DFT results

Task: estimate the r2SCAN+U shifted to the HSE06 gap result for SrNi2TeO6 in R3.
Answer: refractive index n (λ → ∞) 2.00, high-frequency relative permittivity 4.01, index of refraction n for 589 nm light 2.05, optical anisotropy Δn in the long-wavelength limit 0.008, birefringence Δn at 589 nm 0.009 and constringence 28